{"compound": "tetragonal ordered Mg0.5Hg0.5Se", "space_group": "P-4m2, No. 115", "system": "Hg-on-Mg antisite defect", "method": "DD-RSH-CAM", "remark": "further charges may be stable", "(2+/0) defect level above the top of the valence band [eV]": 0.25, "(2+/0) defect level below the bottom of the conduction band [eV]": 1.74}
{"compound": "orthorhombic Zn(NH3)CO3", "space_group": "Pna2_1, No. 33", "system": "O self-interstitial", "method": "r2SCAN+rVV10 with HSE06 band edges", "(0/-) defect level above the top of the valence band [eV]": 3.08, "(0/-) defect level below the bottom of the conduction band [eV]": 2.72, "(-/2-) defect level above the top of the valence band [eV]": 3.10, "(-/2-) defect level below the bottom of the conduction band [eV]": 2.70}
{"compound": "ordered Hf0.5Zr0.5O2", "space_group": "Pc, No. 7", "system": "Sr atom occupying a Hf lattice site next to a Sc atom occupying a Hf lattice site, an ordered alloy", "method": "HSE06", "(0/-) defect level above the top of the valence band [eV]": 0.86, "(0/-) defect level below the bottom of the conduction band [eV]": 4.72, "(-/3-) defect level above the top of the valence band [eV]": 1.60, "(-/3-) defect level below the bottom of the conduction band [eV]": 3.98}
{"compound": "monoclinic RuPS", "space_group": "P2_1/c, No. 14", "system": "As atom occupying a S lattice site", "method": "HSE06", "(+/-) defect level above the top of the valence band [eV]": 0.30, "(+/-) defect level below the bottom of the conduction band [eV]": 0.94}
{"compound": "orthorhombic BaSi6N8", "space_group": "Imm2, No. 44", "system": "interstitial H", "method": "r2SCAN with HSE06 band edges", "remark": "further charges may be stable", "(+/-) defect level above the top of the valence band [eV]": 3.04, "(+/-) defect level below the bottom of the conduction band [eV]": 1.47}
{"compound": "Ca2SnO4", "space_group": "Pbam", "system": "N on O's site, site 4g at 0.23 0.05 0", "method": "r2SCAN with HSE06 band edges", "(3+/2+) defect level above the top of the valence band [eV]": 0.85, "(3+/2+) defect level below the bottom of the conduction band [eV]": 3.64, "(0/-) defect level above the top of the valence band [eV]": 2.53, "(0/-) defect level below the bottom of the conduction band [eV]": 1.97}
{"compound": "orthorhombic BaSi6ON8", "space_group": "Imm2, No. 44", "system": "interstitial H", "method": "HSE06", "(+/-) defect level above the top of the valence band [eV]": 3.14, "(+/-) defect level below the bottom of the conduction band [eV]": 2.49}
{"compound": "α-vanadium(V) oxide", "space_group": "Pmmn, No. 59", "system": "vacancy on the O sublattice, site 4e at 0.25 0.1 0.49", "method": "HSE06", "remark": "further charges may be stable", "(2+/+) defect level above the top of the valence band [eV]": 1.91, "(2+/+) defect level below the bottom of the conduction band [eV]": 1.36}
{"compound": "orthorhombic InAsS3", "space_group": "Cmc2_1, No. 36", "system": "Se atom occupying an As lattice site", "method": "DD-RSH-CAM", "remark": "further charges may be stable", "(+/-) defect level above the top of the valence band [eV]": 0.68, "(+/-) defect level below the bottom of the conduction band [eV]": 0.87}
{"compound": "orthorhombic NbK3Se4", "space_group": "Pnma, No. 62", "system": "W atom occupying a Nb lattice site", "method": "HSE06", "(+/0) defect level above the top of the valence band [eV]": 1.66, "(+/0) defect level below the bottom of the conduction band [eV]": 1.00, "(0/-) defect level above the top of the valence band [eV]": 2.55, "(0/-) defect level below the bottom of the conduction band [eV]": 0.11}
{"compound": "MgSn(BO3)2", "space_group": "R-3", "system": "Be on B's site", "method": "HSE06", "(0/-) defect level above the top of the valence band [eV]": 1.28, "(0/-) defect level below the bottom of the conduction band [eV]": 4.56}
{"compound": "hexagonal lanthana", "space_group": "P-3m1, No. 164", "system": "Sr atom occupying a La lattice site next to a Sr atom occupying a La lattice site", "method": "r2SCAN", "remark": "the host may rearrange around Sr_La–Sr_La(0)", "(0/2-) defect level above the top of the valence band [eV]": 0.38}
{"compound": "monoclinic CdMg2Te3", "space_group": "Cc, No. 9", "system": "vacancy on the Te sublattice, site 4a at 0.37 0.09 0.12", "method": "HSE06", "remark": "further charges may be stable", "(2+/0) defect level above the top of the valence band [eV]": 1.36, "(2+/0) defect level below the bottom of the conduction band [eV]": 1.35, "(0/2-) defect level above the top of the valence band [eV]": 2.36, "(0/2-) defect level below the bottom of the conduction band [eV]": 0.35}
{"compound": "monoclinic SnPt2Ti2Si", "space_group": "Pm, No. 6", "system": "Ga atom occupying a Si lattice site, site 1a at 0.25 0 0.24", "method": "HSE06", "(0/-) defect level above the top of the valence band [eV]": 0.03, "(0/-) defect level below the bottom of the conduction band [eV]": 1.41}
{"compound": "HfO2", "space_group": "Pca21", "system": "Zr on Hf's site next to a vacancy of Hf", "method": "r2SCAN", "remark": "Zr_Hf–v_Hf(0) has rearranged away from the named sites; the host may rearrange around Zr_Hf–v_Hf(0); the host may rearrange around Zr_Hf–v_Hf(-1); Zr_Hf–v_Hf can rearrange into a lower defect", "(0/-) defect level above the top of the valence band [eV]": 0.71}
{"compound": "ZrSiO4", "space_group": "I41/amd", "system": "Al on Si's site next to Y on Zr's site", "method": "PBE0", "(0/-) defect level above the top of the valence band [eV]": 0.80, "(-/2-) defect level above the top of the valence band [eV]": 1.54}
{"compound": "gallium-oxygen glass (40 at.% Ga and 60 at.% O)", "system": "vacancy on the O site, mean over sites", "method": "HSE06", "remark": "this method failed its lab check; a learned potential made the glass; often metastable", "(0/-) defect level above the top of the valence band [eV]": 4.70, "(0/-) defect level below the bottom of the conduction band [eV]": -0.94, "(-/2-) defect level above the top of the valence band [eV]": 3.90, "(-/2-) defect level below the bottom of the conduction band [eV]": -0.15, "(0/2-) defect level above the top of the valence band [eV]": 4.30, "(0/2-) defect level below the bottom of the conduction band [eV]": -0.54}
{"compound": "orthorhombic Zn2BaO3", "space_group": "Immm, No. 71", "system": "K atom occupying a Ba lattice site", "method": "DD-RSH-CAM", "remark": "further charges may be stable", "(+/-) defect level above the top of the valence band [eV]": 0.47, "(+/-) defect level below the bottom of the conduction band [eV]": 3.94}
{"compound": "Ag2MgGeS4", "space_group": "I-4", "system": "Li on Mg's site", "method": "r2SCAN with HSE06 band edges", "remark": "further charges may be stable", "(0/-) defect level above the top of the valence band [eV]": 0.51, "(0/-) defect level below the bottom of the conduction band [eV]": 1.91}
{"compound": "monoclinic Mo4BiCs5O16", "space_group": "C2/c, No. 15", "system": "interstitial H", "method": "r2SCAN with HSE06 band edges", "(+/0) defect level above the top of the valence band [eV]": 3.07, "(+/0) defect level below the bottom of the conduction band [eV]": 1.80}
{"compound": "Bi10Mo3O24", "space_group": "C2", "system": "Mo on Bi's site, site 4c at 0.24 0.48 0.81", "method": "HSE06", "remark": "From another starting structure this defect rearranged the whole cell, so a lower form exists, its energies are upper limits, and its levels may be wrong", "(3+/2+) defect level above the top of the valence band [eV]": 2.56, "(3+/2+) defect level below the bottom of the conduction band [eV]": 1.26, "(2+/0) defect level above the top of the valence band [eV]": 2.74, "(2+/0) defect level below the bottom of the conduction band [eV]": 1.08, "(0/-) defect level above the top of the valence band [eV]": 3.18, "(0/-) defect level below the bottom of the conduction band [eV]": 0.64}
{"compound": "4H-SiC", "space_group": "P63mc", "system": "B on C's site next to P on C's site", "method": "HSE06", "(+/0) defect level above the top of the valence band [eV]": 0.41, "(+/0) defect level below the bottom of the conduction band [eV]": 2.73}
{"compound": "hexagonal gallium sesquisulfide", "system": "Ga self-interstitial", "method": "HSE06", "(3+/+) defect level above the top of the valence band [eV]": 1.66, "(3+/+) defect level below the bottom of the conduction band [eV]": 1.27, "(+/0) defect level above the top of the valence band [eV]": 2.00, "(+/0) defect level below the bottom of the conduction band [eV]": 0.92, "(0/-) defect level above the top of the valence band [eV]": 2.69, "(0/-) defect level below the bottom of the conduction band [eV]": 0.24}
{"compound": "tetragonal hafnium orthosilicate", "space_group": "I4_1/amd, No. 141", "system": "interstitial H next to a N atom occupying an O lattice site", "method": "PBE0", "(2+/0) defect level above the top of the valence band [eV]": 1.55}